Crystal & Symmetry & System & measured & Method & Result \\
\hline
Zn(SeCN)2 & I-4, No. 82 & - & - & HSE06 & theoretical direct gap Eg^dir 4.70 eV \\
SrZrN2 & P4/nmm & - & - & r2SCAN & clamped-ion permittivity ε∞ computed with the r2SCAN functional 6.25 \\
Ca2TaNbN4 & R-3m, No. 166 & - & - & r2SCAN+rVV10, for the best-conducting or the mean polarisation & energy ħω_pl of the lowest plasma resonance (highest-conductivity or mean polarisation) 1.86 eV \\
LiAgRa2F6 & Fm-3m & - & - & r2SCAN, of the electrons alone, at long wavelengths & n_max − n_min 0.000; index of refraction (n) 1.644 \\
Cs2Fe2TiO5 & P-42_1m, No. 113 & - & - & r2SCAN+U & E_f -2.1 eV/atom \\
LaAu2Sn & R-3m, No. 166 & no spin & - & r2SCAN & theoretical density 11.19 g/cm^3; cohesive energy Ec 4.28 eV/atom; density of states at the Fermi level 0.38 per eV per atom \\
Zr2SiAsSe2 & P-4m2 & - & - & r2SCAN+rVV10 & theoretical density 6.46 g/cm^3; E_compound − E_competing phases 40 meV per atom; cohesive energy Ec 5.42 eV/atom; density of states at the Fermi level 0.33 per eV per atom \\
half-Heusler HfNiSi & - & - & - & PBEsol & E_f -0.9 eV/atom \\
K2Li7Au & Amm2 & - & - & r2SCAN & fraction of incident solar radiation absorbed by a flat surface 16 %; −ε1/ε2 at 555 nm 3.87; R(555 nm) 86 %; visible light transmittance of a film 10 nm thick 72 %; reflectance difference between polarizations at 555 nm 9 points \\
ordered Ga0.5Al0.5Sb & P-4m2, No. 115 & - & - & PBEsol & theoretical minimum direct band gap 0.514 eV \\
Cs2AuCl4 & Cmmm, No. 65 & - & - & r2SCAN+rVV10 & average volume per atom 33 Å3/atom \\
BiSb3Te6 & Cm & sheet, 1 layer & - & PET-MAD-S 1.6+D3(BJ) (machine-learned potential) & energy of cleavage 0.3 J/m² \\
Co2FeAl & Fm-3m, No. 225 & - & - & PBE & average volume per atom 12 Å3/atom \\
SrMn2O4 & Ama2 & bands: r2scan, kelvin: 600 & - & r2SCAN+DMFT on the frontier bands at 600 K, paramagnetic & band gap in the paramagnetic state (frontier-band DMFT) 4.2 eV; long-lived local moment along one axis from paramagnetic DMFT on the frontier bands 4 μ_B \\
CrO3 & Ama2, No. 40 & - & optical gap = 2.0 eV & HSE06 & theoretical VBM–CBM gap 3.4 eV \\
Ba4Mo9S22 & P1 & - & - & r2SCAN+rVV10 & average volume per atom 21 Å3/atom \\